Simulation summary

crystal, space group, functional, result
Nb5AlSb2, #140, r2SCAN, unit cell volume 588.2 Å³; number of formula units Z 4
Fe2GaIrO6, #146, r2SCAN, "unit cell volume (hexagonal axes, Z = 3) 305.4 Å³"
NbRuRhAl, P4mm, r2SCAN, unit cell volume (Z = 1) 58.16 Å³
T-lanthanum copper oxide, #139, r2SCAN, unit cell volume 188.7 Å³; number of atoms in the cell 14
CeFe2Si2, I4/mmm, r2SCAN, unit cell volume (Z = 2) 164.5 Å³; volume per atom 16.45 Å³
SnGeHfSiO8, Imm2, SevenNet-l3i5 (machine-learned potential), unit cell volume 257.3 Å³; number of formula units Z 2; volume per atom 10.72 Å³
PtGe, P63/mmc, PBE, unit cell volume 70.57 Å³; number of atoms in the cell 4; volume per atom 17.64 Å³
wurtzite indium monoarsenide, #186, PW91, unit cell volume 118.4 Å³; number of atoms in the cell 4
barium metavanadate (BaV2O6), #12, HSE06, unit cell volume 322.4 Å³; number of formula units Z 2
Co2Cu2Ni3, #2, MACE-MPA-0 (machine-learned potential), unit cell volume 78.80 Å³; number of formula units Z 1
La3ScO6, #146, r2SCAN, unit cell volume (hexagonal axes) 471.2 Å³; number of atoms in the cell 30
Cd2HfSnO6, #87, SevenNet-0 (machine-learned potential), unit cell volume (Z = 2) 258.0 Å³; volume per atom 12.90 Å³